Calculated properties

| Compound | Space group | System | Functional | Remark | Result |
|---|---|---|---|---|---|
| anatase (titanium dioxide) | - | H(i) | r2SCAN with HSE06 band edges | - | E_c − ε(0/+) 0.00 eV |
| GaVO4 (gallium vanadate) | C2/m | Mg(Ga) | r2SCAN with HSE06 band edges | further charges may be stable | E_c − ε(-/+) 3.09 eV |
| alpha-V2O5 | Pmmn | O vacancy, site 4e at 0.25 0.1 0.49 | DD-RSH-CAM | further charges may be stable | E_c − ε(+/2+) 2.85 eV |
| NbO(AsO4) | P4/n | As on Nb's site | r2SCAN with HSE06 band edges | further charges may be stable | E_c − ε(+/2+) 3.82 eV; ε(0/+) − E_v 1.84 eV; E_c − ε(0/+) 3.00 eV; ε(2-/0) − E_v 3.48 eV; E_c − ε(2-/0) 1.35 eV |
| Ga3AlN4 | Pm | interstitial N | r2SCAN with HSE06 band edges | further charges may be stable | E_c − ε(2+/3+) 3.62 eV; E_c − ε(+/2+) 3.51 eV; ε(0/+) − E_v 2.06 eV; E_c − ε(0/+) 1.66 eV |
| tetragonal barium titanate | P4mm | Nb(Ti) | r2SCAN with HSE06 band edges | further charges may be stable; By its imaginary polar vibration the perfect crystal would distort at 0 K, and these numbers are for the undistorted form | E_c − ε(0/+) 0.00 eV |
| Ta6Sr3Si4O26 | P-62m | Va(Ta) | DFT-HSE06 | - | E_c − ε(2+/3+) 4.02 eV; ε(5-/0) − E_v 2.31 eV; E_c − ε(5-/0) 2.40 eV |
| Ba2VN3 | Cmce | K on Ba's site, site 8f at 0 0.06 0.15 | r2SCAN with HSE06 band edges | further charges may be stable | E_c − ε(-/0) 2.17 eV |